DFT results

Hg2ZnSe3 (Cc) was studied in HSE06 + spin-orbit coupling, where its Seebeck coefficient along the maximum-conductivity direction at zero doping and T = 300 K equals -648 uV/K, its Seebeck coefficient along the maximum-conductivity direction at zero doping and T = 600 K equals -319 uV/K, its Seebeck coefficient along the maximum-conductivity direction at zero doping and T = 900 K equals -210 uV/K, its intrinsic thermopower along the second most conductive direction at 300 K equals -672 uV/K, its intrinsic thermopower along the second most conductive direction at 600 K equals -328 uV/K and its intrinsic thermopower along the second most conductive direction at 900 K equals -218 uV/K.